With r2SCAN, we obtain for LiRa₂AmO₆ (Fm-3m) a conduction-band density-of-states effective mass of 26 m_0, an effective conduction band density of states (300 K) of 3.4e+21 cm⁻³, an energy separation to the next conduction band of the same spin of 0.00 eV, a hole effective mass of 5.0 m_0, a m_h* (DOS) of 5.0 m_0 and an effective density of states at the valence band edge at 300 K of 2.8e+20 cm⁻³. Calculations on Hg3HfS2Cl6 (P21/c) with PBEsol yield an a-axis lattice constant of 6.873 Å, a b-axis lattice constant of 7.464 Å and a lattice constant c of 12.93 Å. With r2SCAN+SOC, we obtain for Ca₂CrRuO₆ (C2/m) a Cr orbital magnetic moment (spin quantization axis along b) of -0.028 Bohr magnetons. Calculations on K₂CuTe₂ (C2/m) with r2SCAN+rVV10 yield a width of the energy range where the principal components of Re ε differ in sign of 0.84 eV and a ⟨ε_2^inter⟩ (800–2500 nm) of 8.5. With r2SCAN+U, we obtain for Ca₂TaWO₆ (P2₁/c) a root-mean-square displacement of Ca along one axis at 0 K of 0.048 Å, a root-mean-square displacement of Ta along one axis at 0 K of 0.026 Å, a root-mean-square displacement of W along one axis at 0 K of 0.026 Å and a root-mean-square displacement of O along one axis at 0 K of 0.056 Å. Calculations on BaGdCuO₂(BO₃) (P4bm) with r2SCAN+U yield a ΔE_hull of 0.0 meV/atom and a density ρ of 6.69 g/cc. With r2SCAN, we obtain for Mg₅Au₃In (P6₃/mcm) a minimum magnesium–gold bond distance d_min of 2.67 Å, a shortest In–In bond length of 2.96 Å and a shortest Mg–Mg bond length of 2.96 Å. Calculations on Zn₃In₂F₈ (C2/m) with r2SCAN+rVV10 yield an avg. on-site spring constant k of Zn of 184 N/m, an avg. on-site spring constant k of In of 52 N/m and an avg. on-site spring constant k of F of 92 N/m. Calculations on Cs₃Pb₂F₇ (I4/mmm) with r2SCAN shifted to the HSE06 gap+SOC yield a static index of refraction (electronic only) of 1.67, a high-frequency dielectric constant of 2.80, a refractive index at 589 nm of 1.72, a birefringence Δn at long wavelengths of 0.009, a birefringence at a wavelength of 589 nm of 0.017 and a reciprocal dispersive power of 20. With r2SCAN+rVV10, we obtain for Y₆SnTe₃S₂ (C2/m) a number of 5s electrons per tellurium atom in filled states of 1.6, an occupied Te 5s band center relative to the Fermi level of -12.51 eV, a number of 5p electrons per tellurium atom in filled states of 4.6, an occupied Te 5p band center relative to the Fermi level of -4.14 eV, a number of 3p electrons per sulfur atom in filled states of 4.6 and an occupied S 3p band center relative to the Fermi level of -5.46 eV. With r2SCAN, we obtain for AcCuTeO₆ (P312) a conduction-band density-of-states effective mass of 11 m_0, an effective conduction band density of states (300 K) of 9e+20 cm⁻³, an energy separation to the next conduction band of the same spin of 0.07 eV, a hole effective mass of 7.2 m_0, a m_h* (DOS) of 12 m_0 and an effective density of states at the valence band edge at 300 K of 1.1e+21 cm⁻³. Calculations on C₁₁H₁₉N₃O₆ (P-1) with r2SCAN+rVV10 yield a m_h* at 28° from [10−1] of 15 m_0 and a m_h* at 11° from [1−11] of 32 m_0. With r2SCAN, we obtain for K4LiSn2N3 (C2/c) a density ρ of 2.49 g/cc, a formation energy ΔE_cp relative to the most competing phases of 46 meV/atom and a cohesive energy of 2.83 eV atom⁻¹. With r2SCAN+rVV10, we obtain for Pb₆LaO₇Cl (C2/m) a bulk/shear modulus ratio of 2.15, a v_l of 2.43 km s⁻¹, a sound velocity v_T (shear mode) of 1.30 km s⁻¹, an average sound velocity of 1.45 km s⁻¹, a Θ_D of 158 K and a minimum phonon thermal conductivity of 0.37 W m⁻¹ K⁻¹. Calculations on a (010)-oriented double perovskite NaNd₂IrO₆ surface (O-terminated, with O and Nd beneath) with r2SCAN (remark: 4f levels left out) yield a mean of the two principal surface stresses (tension positive) of 1.3 N/m. Calculations on Y3Rh4Zn (P4/mmm) with r2SCAN yield an average partial charge on yttrium by Bader partitioning of 1.60 e, an average partial charge on rhodium by Bader partitioning of -1.27 e and an average partial charge on zinc by Bader partitioning of 0.30 e. Calculations on NbRuZn₄ (F-43m) with r2SCAN (remark: metallic, and in good metals electrons carry most of the heat) yield a bulk/shear modulus ratio of 2.07, a v_l of 5.52 km s⁻¹, a sound velocity v_T (shear mode) of 2.99 km s⁻¹, an average sound velocity of 3.34 km s⁻¹, a Θ_D of 415 K and a minimum phonon thermal conductivity of 1.1 W m⁻¹ K⁻¹. Calculations on LaMgAg₄In₂ (R-3m) with r2SCAN yield an unscreened intraband plasma energy of 5.06 eV, a minimum unscreened plasma energy over polarizations of 4.46 eV, an energy of the lowest plasmon mode of 10.76 eV, a −ε_1/ε_2 at 633 nm of 0.51, a solar-weighted absorptance of an optically thick sample of 34 % and a visible light transmission (VLT) through a 10 nm film of 34 %. With r2SCAN+U, we obtain for Cs₂CoF₆ (Fm-3m) an avg. on-site spring constant k of Cs of 34 N/m, an avg. on-site spring constant k of Co of 724 N/m and an avg. on-site spring constant k of F of 135 N/m. Calculations on VPd (Pmma) (+0.75% uniaxial strain along [100]) with PBEsol yield a lowest ω_opt(Γ) (< 0 if imaginary) of 79.14 cm-1. With PBEsol, we obtain for In₂Al₂BAs₅ (Cm) a calculated band-gap energy of 0.3 eV. Calculations on Cs₂BaSn₂Se₄ (C2/m) with r2SCAN+rVV10 shifted to the HSE06 gap yield a refractive index at 589 nm at 28° to the c axis of 2.44, a n(589 nm) at 56° from the a axis of 2.65 and a refractive index for 589 nm light polarised parallel to the b-axis of 5.46. With r2SCAN+rVV10, we obtain for PbSn₂GeBr₈ (P2/m) a ΔE_hull of 54 meV/atom, a cohesive energy of 2.93 eV atom⁻¹, a density ρ of 4.78 g/cc and a formation enthalpy with spin-orbit coupling of -0.737 eV atom⁻¹. Calculations on N_S in monoclinic Cu₂SiS₃ (Wyckoff 4a (0.39, 0.08, 0.14), at the chemical potential limit that most favors the defect) with r2SCAN with HSE06 band edges yield a midgap formation energy of 1.29 eV. Calculations on Ba₃ScTa₂O₉ (P-3m1) with r2SCAN yield a worst-axis ρ_0λ of 27.3 ×10⁻¹⁶ Ω m². With r2SCAN, we obtain for Nb₂V₃Ge (P6₃/mmc) an unscreened intraband plasma energy of 3.49 eV, a minimum unscreened plasma energy over polarizations of 3.18 eV, an energy of the lowest plasmon mode of 9.83 eV, a −ε_1/ε_2 at 633 nm of 0.13, a solar-weighted absorptance of an optically thick sample of 38 % and a visible light transmission (VLT) through a 10 nm film of 18 %. Calculations on Cd₄OS₃ (Pmn2₁) with r2SCAN yield an elastic stiffness constant C44 of 15.0 GPa, an elastic stiffness constant C55 of 15.3 GPa and an elastic stiffness constant C66 of 15.1 GPa. With LDA, we obtain for 21H-SiC (+3% (0001) biaxial strain, out-of-plane dimension fixed) a calculated min. direct gap of 2.637 eV. Experiment gives unstrained SiC (3C, F-43m) a smallest direct gap of 5.8 eV (X5v-X1c critical point transition, assigned with band calculation, reflectivity). With Boltzmann equation in r2SCAN, with C's mass set to 100, we obtain for Hf3PdC (Cmcm) (temperature: 300, mass of: C, mass: 100.0) an average frequency-normalised phonon broadening at 300 K from Boltzmann transport in r2SCAN with a modified mass for one element of 0.50 %, a relative coherence contribution to the lattice thermal conductivity at 300 K (BTE, r2SCAN, one element's mass changed) of 1.20 %, a 4-phonon to total scattering rate ratio τ_4ph⁻¹/τ_tot⁻¹ for heat-carrying modes with one element's mass rescaled (phonon BTE, r2SCAN, 300 K) of 4.9 % and a mean free path Λ_50 at which the normalized cumulative κ_lat reaches 0.5 (r²SCAN BTE, one element's mass modified, T = 300 K) of 28.1 nm. With r2SCAN, we obtain for Mo₂Ru₃Al (P4/mmm) a ρλ along the c-axis of 14.08 10⁻¹⁶ Ω m². With r2SCAN, we obtain for Ca2MoSeO8 (P2/c) (2 + 2 superlattice) a directionally averaged hole effective mass (harmonic mean) of 2.336 m_0. With r2SCAN, we obtain for Na₄NpO₄(OH)₃·2H₂O (P-1) an effective hole mass along a direction 13 degrees from the crystallographic b axis of 16 m_0 and a m_h* at 16° from [1−1−1] of 33 m_0.